Compound & Space group & Theory & Result \\
\hline
ScMg2Zn3 & P4/mmm & r2SCAN & imaginary dielectric function ε$_{2}$ (interband only) at 3 eV 16; imaginary dielectric function ε$_{2}$ (interband only) at 5 eV 2.6 \\
Sr-Ca-Al compound SrCaAl$_{4}$ & F$\bar{4}$3m, #216 & r2SCAN & imaginary dielectric function ε$_{2}$ (interband only) at 0.5 eV 76; imaginary dielectric function ε$_{2}$ (interband only) at 0.75 eV 38; imaginary dielectric function ε$_{2}$ (interband only) at 1 eV 28; imaginary dielectric function ε$_{2}$ (interband only) at 1.25 eV 17; imaginary dielectric function ε$_{2}$ (interband only) at 1.5 eV 24; imaginary dielectric function ε$_{2}$ (interband only) at 2 eV 15 \\
Co2TiGe & Fm-3m & r2SCAN & imaginary dielectric function ε$_{2}$ (interband only) at 0.5 eV 8.6; imaginary dielectric function ε$_{2}$ (interband only) at 0.75 eV 7.1; imaginary dielectric function ε$_{2}$ (interband only) at 1 eV 7.1; imaginary dielectric function ε$_{2}$ (interband only) at 1.25 eV 10; imaginary dielectric function ε$_{2}$ (interband only) at 1.5 eV 9.8 \\
Pd$_{3}$AuO$_{6}$ (palladium gold oxide) & Cmmm, #65 & r2SCAN & imaginary dielectric function ε$_{2}$ (interband only) at 3 eV 13; imaginary dielectric function ε$_{2}$ (interband only) at 5 eV 5.2 \\
Ni-Pt-Cu compound Ni$_{4}$Pt$_{4}$Cu & I4/mmm, #139 & r2SCAN & imaginary dielectric function ε$_{2}$ (interband only) at 0.5 eV 126; imaginary dielectric function ε$_{2}$ (interband only) at 0.75 eV 60; imaginary dielectric function ε$_{2}$ (interband only) at 1 eV 44; imaginary dielectric function ε$_{2}$ (interband only) at 1.25 eV 38; imaginary dielectric function ε$_{2}$ (interband only) at 1.5 eV 32; imaginary dielectric function ε$_{2}$ (interband only) at 2 eV 21 \\
Zr2PtZn & P4/mmm & r2SCAN & imaginary dielectric function ε$_{2}$ (interband only) at 0.5 eV 53; imaginary dielectric function ε$_{2}$ (interband only) at 0.75 eV 44; imaginary dielectric function ε$_{2}$ (interband only) at 1 eV 36; imaginary dielectric function ε$_{2}$ (interband only) at 1.25 eV 27; imaginary dielectric function ε$_{2}$ (interband only) at 1.5 eV 24; imaginary dielectric function ε$_{2}$ (interband only) at 2 eV 20 \\
W-Ru-Ir compound WRu$_{2}$Ir & Amm2, #38 & r2SCAN & imaginary dielectric function ε$_{2}$ (interband only) at 3 eV 42; imaginary dielectric function ε$_{2}$ (interband only) at 5 eV 14 \\
Sc$_{4}$GeAsSe$_{2}$ & P2/m, #10 & r2SCAN & imaginary dielectric function ε$_{2}$ (interband only) at 0.5 eV 1.7; imaginary dielectric function ε$_{2}$ (interband only) at 0.75 eV 1.6; imaginary dielectric function ε$_{2}$ (interband only) at 1 eV 3.8; imaginary dielectric function ε$_{2}$ (interband only) at 1.25 eV 7.5; imaginary dielectric function ε$_{2}$ (interband only) at 1.5 eV 9.2; imaginary dielectric function ε$_{2}$ (interband only) at 2 eV 12 \\